{"formula": "CuAg2Zn4", "sg": "C2/m, no. 12", "xc": "DFT-r2SCAN", "Cu 3d partial density of states at the Fermi level per eV per Cu atom": 0.063, "Ag 4d partial density of states at the Fermi level per eV per Ag atom": 0.033, "Zn 3d partial density of states at the Fermi level per eV per Zn atom": 0.006}
{"formula": "Ag5ZnGa", "sg": "P4/mmm, no. 123", "xc": "DFT-r2SCAN", "Ag 4d partial density of states at the Fermi level per eV per Ag atom": 0.061, "Zn 3d partial density of states at the Fermi level per eV per Zn atom": 0.007, "Ga 4s partial density of states at the Fermi level per eV per Ga atom": 0.12, "Ga 4p partial density of states at the Fermi level per eV per Ga atom": 0.77}
{"formula": "Sr3In2Ga2", "sg": "C2/m", "xc": "DFT-r2SCAN", "Sr 4d partial density of states at the Fermi level per eV per Sr atom": 0.32, "In 5s partial density of states at the Fermi level per eV per In atom": 0.025, "In 5p partial density of states at the Fermi level per eV per In atom": 0.46, "Ga 4s partial density of states at the Fermi level per eV per Ga atom": 0.009, "Ga 4p partial density of states at the Fermi level per eV per Ga atom": 0.23}
{"formula": "double perovskite Ba2NiOsO6", "xc": "r2SCAN+U", "Ba 5d partial density of states at the Fermi level per eV per Ba atom": 0.096, "Ni 3d partial density of states at the Fermi level per eV per Ni atom": 0.045, "Os 5d partial density of states at the Fermi level per eV per Os atom": 2.56, "O 2p partial density of states at the Fermi level per eV per O atom": 0.50}
{"formula": "DyHg3", "sg": "P63/mmc", "xc": "DFT-r2SCAN", "Dy 5d partial density of states at the Fermi level per eV per Dy atom": 1.03, "Hg 5d partial density of states at the Fermi level per eV per Hg atom": 0.020}
{"formula": "LaPdAu2", "sg": "Pmmn, no. 59", "xc": "DFT-r2SCAN", "La 5d partial density of states at the Fermi level per eV per La atom": 0.64, "La 4f partial density of states at the Fermi level per eV per La atom": 0.048, "Pd 4d partial density of states at the Fermi level per eV per Pd atom": 0.11, "Au 5d partial density of states at the Fermi level per eV per Au atom": 0.052}
{"formula": "Zr5MnSb2", "sg": "I4/mcm", "xc": "DFT-r2SCAN", "Zr 4d partial density of states at the Fermi level per eV per Zr atom": 0.80, "Mn 3d partial density of states at the Fermi level per eV per Mn atom": 0.32, "Sb 5s partial density of states at the Fermi level per eV per Sb atom": 0.007, "Sb 5p partial density of states at the Fermi level per eV per Sb atom": 0.081}
{"formula": "Au14ZnSn", "sg": "P4/mmm", "xc": "DFT-r2SCAN", "Au 5d partial density of states at the Fermi level per eV per Au atom": 0.094, "Zn 3d partial density of states at the Fermi level per eV per Zn atom": 0.004, "Sn 5s partial density of states at the Fermi level per eV per Sn atom": 0.17, "Sn 5p partial density of states at the Fermi level per eV per Sn atom": 0.44}
{"formula": "Sc2Mg2Ir4B", "sg": "I4/mmm, no. 139", "xc": "DFT-r2SCAN", "Sc 3d partial density of states at the Fermi level per eV per Sc atom": 0.16, "Ir 5d partial density of states at the Fermi level per eV per Ir atom": 0.17, "B 2p partial density of states at the Fermi level per eV per B atom": 0.28}
{"formula": "KCuAm2S4", "sg": "Cmcm, no. 63", "xc": "DFT-r2SCAN", "Cu 3d partial density of states at the Fermi level per eV per Cu atom": 0.25, "Am 6d partial density of states at the Fermi level per eV per Am atom": 0.080, "Am 5f partial density of states at the Fermi level per eV per Am atom": 1.61, "S 3p partial density of states at the Fermi level per eV per S atom": 0.26}
{"formula": "Nb5AlSn2", "sg": "I4/mcm, no. 140", "xc": "DFT-r2SCAN", "Nb 4d partial density of states at the Fermi level per eV per Nb atom": 0.76, "Al 3p partial density of states at the Fermi level per eV per Al atom": 0.15, "Sn 5s partial density of states at the Fermi level per eV per Sn atom": 0.014, "Sn 5p partial density of states at the Fermi level per eV per Sn atom": 0.13}
{"formula": "Ca2In4Bi3", "sg": "C2/m, no. 12", "xc": "r2SCAN+rVV10", "Ca 3d partial density of states at the Fermi level per eV per Ca atom": 0.39, "In 5s partial density of states at the Fermi level per eV per In atom": 0.12, "In 5p partial density of states at the Fermi level per eV per In atom": 0.35, "Bi 6s partial density of states at the Fermi level per eV per Bi atom": 0.025, "Bi 6p partial density of states at the Fermi level per eV per Bi atom": 0.49}
{"formula": "V3Ge5", "sg": "Pnna, no. 52", "xc": "DFT-r2SCAN", "V 3d partial density of states at the Fermi level per eV per V atom": 0.83, "Ge 4s partial density of states at the Fermi level per eV per Ge atom": 0.010, "Ge 4p partial density of states at the Fermi level per eV per Ge atom": 0.13}
{"formula": "Sc6NiGe2", "sg": "P-62m, no. 189", "xc": "DFT-r2SCAN", "Sc 3d partial density of states at the Fermi level per eV per Sc atom": 0.75, "Ni 3d partial density of states at the Fermi level per eV per Ni atom": 0.35, "Ge 4s partial density of states at the Fermi level per eV per Ge atom": 0.008, "Ge 4p partial density of states at the Fermi level per eV per Ge atom": 0.27}
{"formula": "CaAg2Bi2", "sg": "Cmcm, no. 63", "xc": "r2SCAN+rVV10", "Ca 3d partial density of states at the Fermi level per eV per Ca atom": 0.33, "Ag 4d partial density of states at the Fermi level per eV per Ag atom": 0.075, "Bi 6s partial density of states at the Fermi level per eV per Bi atom": 0.022, "Bi 6p partial density of states at the Fermi level per eV per Bi atom": 0.70}
{"formula": "Fe2IrPt", "sg": "P4/mmm, no. 123", "xc": "DFT-r2SCAN", "Fe 3d partial density of states at the Fermi level per eV per Fe atom": 0.56, "Ir 5d partial density of states at the Fermi level per eV per Ir atom": 0.41, "Pt 5d partial density of states at the Fermi level per eV per Pt atom": 0.24}
{"formula": "Y6Te5Se", "sg": "C2/m", "xc": "r2SCAN+rVV10", "Y 4d partial density of states at the Fermi level per eV per Y atom": 0.49, "Te 5s partial density of states at the Fermi level per eV per Te atom": 0.005, "Te 5p partial density of states at the Fermi level per eV per Te atom": 0.044, "Se 4p partial density of states at the Fermi level per eV per Se atom": 0.019}
{"formula": "La2TiRh4As3", "sg": "P-4m2, no. 115", "xc": "DFT-r2SCAN", "La 5d partial density of states at the Fermi level per eV per La atom": 0.56, "La 4f partial density of states at the Fermi level per eV per La atom": 0.10, "Ti 3d partial density of states at the Fermi level per eV per Ti atom": 1.47, "Rh 4d partial density of states at the Fermi level per eV per Rh atom": 0.52, "As 4s partial density of states at the Fermi level per eV per As atom": 0.019, "As 4p partial density of states at the Fermi level per eV per As atom": 0.28}
{"formula": "Ti5Sn2", "sg": "C2/m, no. 12", "xc": "DFT-r2SCAN", "Ti 3d partial density of states at the Fermi level per eV per Ti atom": 0.90, "Sn 5s partial density of states at the Fermi level per eV per Sn atom": 0.013, "Sn 5p partial density of states at the Fermi level per eV per Sn atom": 0.13}
{"formula": "Zr4CuAl", "sg": "P4/mcc, no. 124", "xc": "DFT-r2SCAN", "Zr 4d partial density of states at the Fermi level per eV per Zr atom": 1.45, "Cu 3d partial density of states at the Fermi level per eV per Cu atom": 0.17, "Al 3p partial density of states at the Fermi level per eV per Al atom": 0.44}
{"formula": "Zr2NbSi2", "sg": "P4/mbm", "xc": "DFT-r2SCAN", "Zr 4d partial density of states at the Fermi level per eV per Zr atom": 0.41, "Nb 4d partial density of states at the Fermi level per eV per Nb atom": 0.65, "Si 3p partial density of states at the Fermi level per eV per Si atom": 0.068}
{"formula": "CaYPd2Si4", "sg": "Amm2, no. 38", "xc": "DFT-r2SCAN", "Ca 3d partial density of states at the Fermi level per eV per Ca atom": 0.26, "Y 4d partial density of states at the Fermi level per eV per Y atom": 0.55, "Pd 4d partial density of states at the Fermi level per eV per Pd atom": 0.17, "Si 3p partial density of states at the Fermi level per eV per Si atom": 0.27}
{"formula": "YNiZnGa2", "sg": "I-4m2, no. 119", "xc": "DFT-r2SCAN", "Y 4d partial density of states at the Fermi level per eV per Y atom": 0.93, "Ni 3d partial density of states at the Fermi level per eV per Ni atom": 0.82, "Zn 3d partial density of states at the Fermi level per eV per Zn atom": 0.021, "Ga 4s partial density of states at the Fermi level per eV per Ga atom": 0.045, "Ga 4p partial density of states at the Fermi level per eV per Ga atom": 0.40}
{"formula": "IrPdGa2", "sg": "P4/mmm, no. 123", "xc": "DFT-r2SCAN", "Ir 5d partial density of states at the Fermi level per eV per Ir atom": 0.22, "Pd 4d partial density of states at the Fermi level per eV per Pd atom": 0.19, "Ga 4s partial density of states at the Fermi level per eV per Ga atom": 0.12, "Ga 4p partial density of states at the Fermi level per eV per Ga atom": 0.15}